Simulation summary

Sr2Ni7 intermetallic (R-3m) by DFT-r2SCAN -> net magnetic moment 0.32 μB/atom
Fe2PtAgNi4 (P4/mmm) by mBEEF -> net magnetic moment 1.23 μB/atom
Ti3Ta2NbMn6Ge5Si (Amm2) by DFT-r2SCAN -> net magnetic moment 0.91 μB/atom
Ba3O2(PO4) (Cm) by DFT-r2SCAN -> net magnetic moment 0.00 μB/atom
aluminum tantalate (AlTaO4) (C2/m) by r2SCAN0 -> net magnetic moment 0.00 μB/atom
K2FeF5 (potassium iron fluoride) (P4/mmm) by LDA+U -> net magnetic moment 0.00 μB/atom
AuCrS2 (R-3m) by DFT-r2SCAN -> net magnetic moment 0.00 μB/atom
Pd2Cu11Zn7 (I4/mmm) by DFT-r2SCAN -> net magnetic moment 0.00 μB/atom
In23MoAs8Te24 (Cm) by r2SCAN+rVV10 (remark: the magnetic order is undecided) -> net magnetic moment 0.05 μB/atom
MnCuAl2 intermetallic (P4/mmm) by DFT-r2SCAN -> net magnetic moment 0.71 μB/atom
Fe7Rh2Al intermetallic (P4/mmm) by DFT-PBEsol -> net magnetic moment 1.76 μB/atom
Rb4Au7Sn2 intermetallic (R-3m) by DFT-r2SCAN -> net magnetic moment 0.00 μB/atom
Ba2PuSbO6 (I4/m) by DFT-r2SCAN -> net magnetic moment 0.50 μB/atom
CaNiOTe (P21/m) by DFT-r2SCAN -> net magnetic moment 0.00 μB/atom
Mg4SnO5 (magnesium tin oxide) (C2) by r2SCAN+rVV10 -> net magnetic moment 0.00 μB/atom
Sr3Co2NbO9 (strontium cobalt niobium oxide) (C2) by r2SCAN+U -> net magnetic moment 0.00 μB/atom
Rb2GeS3 (C2/m) by DFT-HSE06 -> net magnetic moment 0.00 μB/atom
lithiophilite (lithium manganese phosphate) by RPBE (remark: in its own antiferromagnetic order) -> net magnetic moment 0.00 μB/atom
Hf2MnCo3 (P63/mmc) by DFT-r2SCAN -> net magnetic moment 0.83 μB/atom
hexagonal Laves phase VBe2 by DFT-r2SCAN -> net magnetic moment 0.00 μB/atom
BaSr2NiSi2O8 (P-3m1) by DFT-PBEsol -> net magnetic moment 0.14 μB/atom
Ga24MoB7N32 (P1) by DFT-r2SCAN (remark: the magnetic order is undecided) -> net magnetic moment 0.05 μB/atom
NiIrAu intermetallic (P4/nmm) by DFT-r2SCAN -> net magnetic moment 0.00 μB/atom
KCuFeS2 (potassium copper iron sulfide) (I-4m2) by DFT-r2SCAN -> net magnetic moment 0.00 μB/atom
Cr2B (Fddd) by DFT-PBEsol -> net magnetic moment 0.00 μB/atom
NiAgCu2 (R3m) by r2SCAN+rVV10 (remark: doubtful) -> net magnetic moment 0.08 μB/atom
Sr2MnO3 (C2/c), +2% biaxial strain in the (001) plane, other dimensions held by DFT-r2SCAN (remark: not the ground state) -> net magnetic moment 0.83 μB/atom
CaGdCuTeSe2 (Cmcm) by r2SCAN+rVV10 -> net magnetic moment 0.00 μB/atom
cesium manganate (Cs2MnO4) (Cc) by r2SCAN+U -> net magnetic moment 0.14 μB/atom
CsGaHf2O6 (cesium gallium hafnium oxide) (Cmcm) by r2SCANh -> net magnetic moment 0.00 μB/atom
barium polonide (BaPo) (Fm-3m) by HSE06+D3 -> net magnetic moment 0.00 μB/atom
Li5PuO5 (lithium plutonium oxide) (C2/m) by DFT-r2SCAN -> net magnetic moment 0.00 μB/atom